alpha-LiBNH5, valence-band holes
functional: r2SCAN+SOC
highest power factor over relaxation time (300 K): 19 ×10¹⁰ W/(m K² s)
highest power factor over relaxation time (600 K): 32 ×10¹⁰ W/(m K² s)
highest power factor over relaxation time (900 K): 40 ×10¹⁰ W/(m K² s)

In2O5P in P-1, electrons as charge carriers
functional: HSE06+SOC
highest power factor over relaxation time (300 K): 5.8 ×10¹⁰ W/(m K² s)
highest power factor over relaxation time (600 K): 16 ×10¹⁰ W/(m K² s)
highest power factor over relaxation time (900 K): 26 ×10¹⁰ W/(m K² s)

Na2HPO3 in P21/c, electrons
functional: r2SCAN+SOC
highest power factor over relaxation time (300 K): 7.9 ×10¹⁰ W/(m K² s)
highest power factor over relaxation time (600 K): 16 ×10¹⁰ W/(m K² s)
highest power factor over relaxation time (900 K): 21 ×10¹⁰ W/(m K² s)

LiCdBO3 in P-1, holes
functional: r2SCAN+SOC
highest power factor over relaxation time (300 K): 21 ×10¹⁰ W/(m K² s)
highest power factor over relaxation time (600 K): 25 ×10¹⁰ W/(m K² s)
highest power factor over relaxation time (900 K): 24 ×10¹⁰ W/(m K² s)

Ba2Ge5N8 in Pmn21, holes
functional: r2SCAN+SOC
highest power factor over relaxation time (300 K): 22 ×10¹⁰ W/(m K² s)
highest power factor over relaxation time (600 K): 29 ×10¹⁰ W/(m K² s)
highest power factor over relaxation time (900 K): 32 ×10¹⁰ W/(m K² s)

Sr3SiO in Imma, valence-band holes
functional: HSE06+SOC
highest power factor over relaxation time (300 K): 7.4 ×10¹⁰ W/(m K² s)
highest power factor over relaxation time (600 K): 21 ×10¹⁰ W/(m K² s)
highest power factor over relaxation time (900 K): 35 ×10¹⁰ W/(m K² s)

Ba3P14 in P21/c, valence-band holes
functional: HSE06+SOC
highest power factor over relaxation time (300 K): 7.4 ×10¹⁰ W/(m K² s)
highest power factor over relaxation time (600 K): 11 ×10¹⁰ W/(m K² s)
highest power factor over relaxation time (900 K): 13 ×10¹⁰ W/(m K² s)

LiGa(NH2)4 in P21, electrons
functional: HSE06+SOC
highest power factor over relaxation time (300 K): 2.9 ×10¹⁰ W/(m K² s)
highest power factor over relaxation time (600 K): 7.9 ×10¹⁰ W/(m K² s)
highest power factor over relaxation time (900 K): 14 ×10¹⁰ W/(m K² s)

YBS3 in P21/c, valence-band holes
functional: r2SCAN+SOC
highest power factor over relaxation time (300 K): 11 ×10¹⁰ W/(m K² s)
highest power factor over relaxation time (600 K): 26 ×10¹⁰ W/(m K² s)
highest power factor over relaxation time (900 K): 33 ×10¹⁰ W/(m K² s)

In4P6N12S in Cm, electrons
functional: r2SCAN+SOC
remark: The undoped crystal's own electrons and holes change the coefficient by 10 μV/K or more up to 10¹⁹ per cm³ at 900 K, and the second set's often at heavier doping and lower temperature too. Those values hang on the gap, and on giving electrons and holes the same relaxation time. r2SCAN usually makes a gap too narrow. HSE06 gives these bands a gap of 1.52 eV
highest power factor over relaxation time (300 K): 6.4 ×10¹⁰ W/(m K² s)
highest power factor over relaxation time (600 K): 14 ×10¹⁰ W/(m K² s)
highest power factor over relaxation time (900 K): 17 ×10¹⁰ W/(m K² s)

Mg4Te3S in Pmm2, electrons
functional: HSE06+SOC
highest power factor over relaxation time (with a coefficient of at least 100 microvolt per K, 600 K): 5.6 ×10¹⁰ W/(m K² s)
highest power factor over relaxation time (with a coefficient of at least 100 microvolt per K, 900 K): 11 ×10¹⁰ W/(m K² s)

NiP in Pbca, electrons as charge carriers
functional: HSE06+SOC
highest power factor over relaxation time (300 K): 0.26 ×10¹⁰ W/(m K² s)
highest power factor over relaxation time (600 K): 1.4 ×10¹⁰ W/(m K² s)
highest power factor over relaxation time (900 K): 3.0 ×10¹⁰ W/(m K² s)

PtSi3P2 in P1, electrons as charge carriers
functional: r2SCAN+SOC
remark: The undoped crystal's own electrons and holes change the coefficient by 10 μV/K or more up to 10¹⁸ per cm³ at 900 K, and the second set's often at heavier doping and lower temperature too. Those values hang on the gap, and on giving electrons and holes the same relaxation time. r2SCAN usually makes a gap too narrow. HSE06 gives these bands a gap of 1.00 eV
highest power factor over relaxation time (with a coefficient of at least 100 microvolt per K, 300 K): 3.7 ×10¹⁰ W/(m K² s)

BaSe2 in C2/c, electrons as charge carriers
functional: HSE06+SOC
highest power factor over relaxation time (300 K): 83 ×10¹⁰ W/(m K² s)
highest power factor over relaxation time (600 K): 140 ×10¹⁰ W/(m K² s)
highest power factor over relaxation time (900 K): 180 ×10¹⁰ W/(m K² s)

ZnBa2SbN in P21/m, electrons as charge carriers
functional: HSE06+SOC
highest power factor over relaxation time (300 K): 13 ×10¹⁰ W/(m K² s)
highest power factor over relaxation time (600 K): 29 ×10¹⁰ W/(m K² s)
highest power factor over relaxation time (900 K): 43 ×10¹⁰ W/(m K² s)

CaSnP2O8 in C2/m, valence-band holes
functional: r2SCAN+SOC
highest power factor over relaxation time (300 K): 14 ×10¹⁰ W/(m K² s)
highest power factor over relaxation time (600 K): 23 ×10¹⁰ W/(m K² s)
highest power factor over relaxation time (900 K): 26 ×10¹⁰ W/(m K² s)

defect chalcopyrite CdIn2Te4 in I-4, electrons
functional: r2SCAN+SOC
highest power factor over relaxation time (with a coefficient of at least 100 microvolt per K, 300 K): 1.4 ×10¹⁰ W/(m K² s)
highest power factor over relaxation time (with a coefficient of at least 100 microvolt per K, 600 K): 26 ×10¹⁰ W/(m K² s)

C4H12CaO10 in P-1, electrons as charge carriers
functional: r2SCAN+SOC
remark: The electrons are so heavy that they may hop rather than move in bands, which the calculation assumes
highest power factor over relaxation time (300 K): 5.3 ×10¹⁰ W/(m K² s)
highest power factor over relaxation time (600 K): 7.6 ×10¹⁰ W/(m K² s)
highest power factor over relaxation time (900 K): 7.5 ×10¹⁰ W/(m K² s)

Hg2Ge2AsP3 in C2, valence-band holes
functional: HSE06+SOC
highest power factor over relaxation time (300 K): 7.4 ×10¹⁰ W/(m K² s)
highest power factor over relaxation time (600 K): 27 ×10¹⁰ W/(m K² s)
highest power factor over relaxation time (900 K): 52 ×10¹⁰ W/(m K² s)

ZnMgS2 in Pmc21, valence-band holes
functional: HSE06+SOC
highest power factor over relaxation time (300 K): 14 ×10¹⁰ W/(m K² s)
highest power factor over relaxation time (600 K): 37 ×10¹⁰ W/(m K² s)
highest power factor over relaxation time (900 K): 57 ×10¹⁰ W/(m K² s)

Ca4Sb2S in I-42d, electrons as charge carriers
functional: HSE06+SOC
highest power factor over relaxation time (with a coefficient of at least 100 microvolt per K, 300 K): 10 ×10¹⁰ W/(m K² s)

AuK3O in Pm-3m, valence-band holes
functional: HSE06+SOC
highest power factor over relaxation time (300 K): 50 ×10¹⁰ W/(m K² s)
highest power factor over relaxation time (600 K): 81 ×10¹⁰ W/(m K² s)
highest power factor over relaxation time (900 K): 94 ×10¹⁰ W/(m K² s)

RbAlF4 in P4/mmm, holes
functional: HSE06+SOC
highest power factor over relaxation time (300 K): 23 ×10¹⁰ W/(m K² s)
highest power factor over relaxation time (600 K): 32 ×10¹⁰ W/(m K² s)
highest power factor over relaxation time (900 K): 34 ×10¹⁰ W/(m K² s)

CdCu2GeSe3S in Cm, electrons as charge carriers
functional: r2SCAN+SOC
remark: The undoped crystal's own electrons and holes change the coefficient by 10 μV/K or more up to 10¹⁸ per cm³ at 600 K and up to 10¹⁹ at 900 K, and the second set's often at heavier doping and lower temperature too. Those values hang on the gap, and on giving electrons and holes the same relaxation time. r2SCAN usually makes a gap too narrow. HSE06 gives these bands a gap of 0.97 eV
highest power factor over relaxation time (300 K): 2.4 ×10¹⁰ W/(m K² s)
highest power factor over relaxation time (600 K): 8.7 ×10¹⁰ W/(m K² s)
highest power factor over relaxation time (900 K): 17 ×10¹⁰ W/(m K² s)

K2Zr(IO3)6 in R-3, electrons
functional: r2SCAN+SOC
highest power factor over relaxation time (300 K): 9.7 ×10¹⁰ W/(m K² s)
highest power factor over relaxation time (600 K): 12 ×10¹⁰ W/(m K² s)
highest power factor over relaxation time (900 K): 13 ×10¹⁰ W/(m K² s)

cotunnite-type CaF2, valence-band holes
functional: r2SCAN+SOC
remark: The holes are so heavy that they may hop rather than move in bands, which the calculation assumes
highest power factor over relaxation time (300 K): 20 ×10¹⁰ W/(m K² s)
highest power factor over relaxation time (600 K): 28 ×10¹⁰ W/(m K² s)
highest power factor over relaxation time (900 K): 28 ×10¹⁰ W/(m K² s)

BiPdLa in F-43m, electrons as charge carriers
functional: r2SCAN+SOC
remark: The undoped crystal's own electrons and holes change the coefficient by 10 μV/K or more up to 10¹⁹ per cm³ at 300 K, up to 10²⁰ at 600 K and up to 10²⁰ at 900 K, and the second set's often at heavier doping and lower temperature too. Those values, of which some even have their sign reversed, hang on the gap, and on giving electrons and holes the same relaxation time. HSE06 gives these bands a gap of 0.24 eV
highest power factor over relaxation time (300 K): 23 ×10¹⁰ W/(m K² s)
highest power factor over relaxation time (600 K): 53 ×10¹⁰ W/(m K² s)
highest power factor over relaxation time (900 K): 85 ×10¹⁰ W/(m K² s)

Sb2AsSe2 in C2/m, valence-band holes
functional: HSE06+SOC
highest power factor over relaxation time (with a coefficient of at least 100 microvolt per K, 300 K): 2.6 ×10¹⁰ W/(m K² s)
highest power factor over relaxation time (with a coefficient of at least 100 microvolt per K, 600 K): 13 ×10¹⁰ W/(m K² s)

TaCsB2O6 in Pmn21, electrons as charge carriers
functional: r2SCAN+SOC
highest power factor over relaxation time (300 K): 7.2 ×10¹⁰ W/(m K² s)
highest power factor over relaxation time (600 K): 19 ×10¹⁰ W/(m K² s)
highest power factor over relaxation time (900 K): 31 ×10¹⁰ W/(m K² s)

ZrMg2O4 in C2/m, electrons as charge carriers
functional: r2SCAN+SOC
highest power factor over relaxation time (300 K): 6.2 ×10¹⁰ W/(m K² s)
highest power factor over relaxation time (600 K): 19 ×10¹⁰ W/(m K² s)
highest power factor over relaxation time (900 K): 31 ×10¹⁰ W/(m K² s)

Tm2O2S in P-3m1, valence-band holes
functional: r2SCAN+SOC
highest power factor over relaxation time (with a coefficient of at least 100 microvolt per K, 300 K): 11 ×10¹⁰ W/(m K² s)

SrSnF4 in P4/nmm, electrons
functional: r2SCAN+SOC
highest power factor over relaxation time (300 K): 13 ×10¹⁰ W/(m K² s)
highest power factor over relaxation time (600 K): 25 ×10¹⁰ W/(m K² s)
highest power factor over relaxation time (900 K): 37 ×10¹⁰ W/(m K² s)